First-principles data

With r²SCAN+rVV10, we obtain for ZrOTe [P4/nmm] (at 600 K) an ω at 50% κ_ph accumulation of 59 1/cm and an ω at 90% κ_ph accumulation of 414 1/cm.